potassium tetrafluorogallate (Cmcm, No. 63) by DFT (r2SCAN) → energy above hull 0.0 meV/atom, cohesive energy 4.23 eV/atom, density 3.49 g/cm³
anti-Ruddlesden-Popper Ba$_{4}$Sb$_{2}$O (I4/mmm, No. 139) by r2SCAN+rVV10 → energy above hull 0.0 meV/atom, cohesive energy 4.29 eV/atom, density 5.35 g/cm³, formation energy with spin-orbit coupling -1.811 eV/atom